Calculated properties

| Formula | Space group | Method | Result |
|---|---|---|---|
| palladium carbide (Pd3C) | No. 167 | PBEsol | unit cell volume (hexagonal axes) 307.4 Å³; number of formula units Z 6 |
| alpha-quartz-type GaAsO4 | - | r2SCAN | unit-cell volume 247.5 Å³; number of atoms in the cell 18 |
| calcium copper gallium silicide (CaCuGa2Si) | No. 5 | PBEsol | volume of the unit cell (Z = 2) 173.5 Å³ |
| lanthanum telluride (La4Te3) | No. 65 | r2SCAN | unit cell volume (Z = 2) 521.4 Å³; volume per atom 37.24 Å³ |